tetragonal Cu1 Ga4 Y5 [P4/mmm] was studied in DFT (r2SCAN), where its number of 4p electrons per gallium atom in filled states equals 2.2 and its DOS-weighted average of E − EF over occupied Ga 4p states equals -2.13 eV.
Within HSE06+BSE, trigonal F6 Tl2 Zr1 [P-3m1] (+3% biaxial strain in the (0001) plane, other dimensions held) is found to have an electron–hole binding energy of the lowest direct excitonic state of 0.875 eV, an excitation energy of the lowest-lying bright excitonic state of 5.418 eV and a n(589 nm) with excitonic effects of 1.887.
trigonal As1 Cu1 Ir1 O6 [P-31c] was studied in hybrid DFT (HSE06), where its theoretical minimum direct band gap equals 0.72 eV.
monoclinic Si3 Ta2 [C2/m] was studied in DFT (r2SCAN), where its ΔEf equals -0.3 eV atom⁻¹.
A Ta-on-Nb substitution (Ta_Nb) in orthorhombic Nb1 O5 V1 [Pnma] (1 in 4) was studied in r²SCANh, where its theoretical largest energy gap near the Fermi level equals 3.134 eV and its theoretical energy gap between occupied and unoccupied states equals 3.134 eV.
spinel MgTi2O4 (+2% uniaxial strain along [001]) was studied in HSEsol, where its minimum optical phonon frequency ω_min at the Γ point (imaginary modes negative) equals 21.24 cm^-1.
tetragonal Hf1 In1 Zr1 [P4/nmm] (-3.6% biaxial strain in the (110) plane, other dimensions held) was studied in DFT (r2SCAN), where its density of states N(E) averaged over approximately EF ± 0.2 eV equals 0.776 states/eV per atom, its energy difference ΔE with respect to the unstrained lattice equals 52.56 meV per atom and its mean biaxial stress (tension positive) equals -11.12 GPa.
orthorhombic Sc1 Ti3 [Pmmn] was studied in DFT (r2SCAN), where its mean Sc Bader volume equals 12.9 Å^3 and its mean Ti Bader volume equals 21.0 Å^3.
Cd2OSe [I-42d] was studied in DFT (r2SCAN), where its mh* (ab plane) equals 2.9 m0 and its effective mass of holes in the c direction equals 0.44 m0.
Within hybrid DFT (HSE06), triclinic C12H16Cd5Cl2N28O2 [P-1] is found to have a theoretical minimum direct band gap of 4.59 eV and a theoretical band gap with SOC of 4.57 eV.
Holes in hexagonal Se2 Zr1 [P63mc] was studied in r²SCAN + spin-orbit coupling (remark: The undoped crystal's own electrons and holes change the coefficient by 10 μV/K or more up to 10¹⁸ per cm³ at 600 K and up to 10¹⁹ at 900 K, and the second set's often at heavier doping and lower temperature too. Those values hang on the gap, and on giving electrons and holes the same relaxation time. r2SCAN usually makes a gap too narrow. HSE06 gives these bands a gap of 0.92 eV), where its maximum PF/τ at 300 K equals 8.3 ×10¹⁰ W/(m K² s), its maximum PF/τ at 600 K equals 22 ×10¹⁰ W/(m K² s) and its maximum PF/τ at 900 K equals 36 ×10¹⁰ W/(m K² s).
Rh2Al5 [P63/mmc] (at 600 K) was studied in DFT (r2SCAN), where its median mean free path (MFP) of heat-conducting phonons equals 21 nm, its median vg (heat carriers) equals 3.5 km s⁻¹ and its median τph (heat carriers) equals 4.3 ps.
cubic O6 Pu1 Rb2 Sc1 [Fm-3m] was studied in DFT (r2SCAN), where its Pu–O nearest-neighbor distance equals 2.02 angstrom, its Sc–O nearest-neighbor distance equals 2.15 angstrom and its Rb–O nearest-neighbor distance equals 2.95 angstrom.
half-Heusler NbRuSb was studied in HSE06 + spin-orbit coupling, where its intrinsic Seebeck coefficient at 600 K equals -270 μV K⁻¹ and its intrinsic Seebeck coefficient at 900 K equals -164 μV K⁻¹.
rhombohedral B1 Cl2 Hf2 [R-3m] was studied in r²SCAN+rVV10, where its number of 5d electrons per hafnium atom in filled states equals 2.7, its DOS-weighted average of E − EF over occupied Hf 5d states equals -3.37 eV, its number of 2p electrons per boron atom in filled states equals 2.7, its DOS-weighted average of E − EF over occupied B 2p states equals -2.40 eV, its number of 3p electrons per chlorine atom in filled states equals 5.3 and its DOS-weighted average of E − EF over occupied Cl 3p states equals -5.80 eV.
trigonal Ca1 Ir1 O6 Zr1 [P-31c] was studied in DFT (r2SCAN), where its energy above hull (E_hull) equals 75 meV per atom, its cohesion energy equals 5.82 eV atom⁻¹, its crystal density equals 5.77 g/cm3 and its E_form (SOC) equals -2.281 eV atom⁻¹.
monoclinic Sb3 Se2 Te2 [C2/m] was studied in r²SCAN+rVV10, where its rigidity modulus equals 11 GPa and its Young's modulus equals 31 GPa.
Within r²SCAN+rVV10 shifted to the HSE06 gap, trigonal Cl6 K1 Pd1 Y1 [P312] is found to have a zero-frequency electronic refractive index of 1.77, an ion-clamped dielectric constant of 3.12, an index of refraction n for 589 nm light of 1.82, a birefringence Δn at long wavelengths of 0.027, an optical birefringence at 589 nm of 0.031 and a V-number of 18.
Within DFT (r2SCAN), orthorhombic Ru3 Si1 V2(100) surface [Cmmm] is found to have a surface energy γ of 2.4 J m-2.
trigonal As2 Ge5 Te8 [P-3m1] was studied in r²SCAN+rVV10, where its EFG asymmetry (As) equals 0.00.
Pt substituting for Pd in Pd3In7 [Im-3m] (1 in 12) was studied in PET-OMat-S (machine-learned potential), where its ΔE_sub equals -0.2 eV.
tetragonal F8 K2 Np1 [I4/mmm] was studied in DFT (r2SCAN), where its DOS effective mass md* of the conduction band equals 30 m0, its Nc at 300 K equals 4.2e+21 cm^-3, its gap to the next-higher conduction band in the same spin channel equals 0.00 eV, its separation between Ec↑ and Ec↓ equals 0.75 eV, its mdh* equals 22 m0 and its effective density of states in the valence band at 300 K equals 2.7e+21 cm^-3.
Within HSE06 + spin-orbit coupling, electrons in orthorhombic Nb2 O7 Sr2 [Cmcm] is found to have a peak thermoelectric power factor per relaxation time at 600 K for a thermopower magnitude of 100 μV/K or more of 9.3 ×10¹⁰ W/(m K² s).
Within r²SCAN+rVV10, orthorhombic Ag1 K1 Se3 Zr1 [Cmcm] is found to have an Ag–Se nearest-neighbor distance of 2.55 angstrom, a Zr–Se nearest-neighbor distance of 2.74 angstrom and a K–Se nearest-neighbor distance of 3.26 angstrom.
tetragonal Al1 Ca1 Ga2 Mg1 [I-4m2] was studied in DFT (r2SCAN) (remark: metallic, and in good metals electrons carry most of the heat), where its electronic contribution to the thermal conductivity at 300 K (Wiedemann–Franz law) equals 63 W/(m K), its Pugh's ratio B/G equals 1.26, its speed of sound (longitudinal) equals 5.71 km s⁻¹, its S-wave velocity VS equals 3.54 km s⁻¹, its average acoustic velocity equals 3.91 km s⁻¹, its ΘD equals 423 K and its minimum lattice thermal conductivity equals 0.94 W/(m K).
Within DFT (r2SCAN), NiSi2 [Fm-3m] is found to have a rigidity modulus of 58 GPa and a Young's modulus of 156 GPa.
Within r²SCAN+rVV10 with HSE06 band edges, F-43m CdS(100) on Pnnm OsP2(101) is found to have a ΔEv (CdS relative to OsP2) of -1.01 eV and a ΔEc (CdS relative to OsP2) of -0.28 eV.
hexagonal Fr1 Lu1 O2 [P63/mmc] was studied in DFT (r2SCAN), where its energy above hull (E_hull) equals 63 meV per atom, its crystal density equals 9.67 g/cm3 and its E_form (SOC) equals -2.749 eV atom⁻¹.
Within DFT (LDA), monoclinic Au2 Pd6 Re1 [C2/m] (+1% biaxial strain in the (010) plane) is found to have a density of states N(E) averaged over approximately EF ± 0.2 eV of 1.183 states/eV per atom.
Within r²SCAN+rVV10, monoclinic Mn1 O8 Se2 [C2/m] (at 300 K) is found to have a third-order force as a percentage of the second-order force for classical thermal displacements of 16.
Within HSE06 + spin-orbit coupling, holes in orthorhombic Ca3 H2 Pb1 [Cmcm] is found to have a thermopower S with 1e+18 carriers/cm³ at 300 K of 396 μV K⁻¹, a thermopower S with 1e+19 carriers/cm³ at 300 K of 211 μV K⁻¹, a thermopower S with 1e+20 carriers/cm³ at 300 K of 69 μV K⁻¹ and a thermopower S with 1e+21 carriers/cm³ at 300 K of 51 μV K⁻¹.
A H interstitial (H_i) in rhombohedral Ir2 Ni15 Os1 Zn2 [R-3m] was studied in DFT (r2SCAN), where its binding energy of an extra hydrogen atom to the host lattice equals -0.07 eV, its volume change on inserting one H atom equals 1.5 Å^3, its difference in total cell magnetic moment (with minus without one interstitial H atom) equals -1.13 Bohr magnetons and its decrease in total magnetic moment on adding one H atom equals 1.13 Bohr magnetons.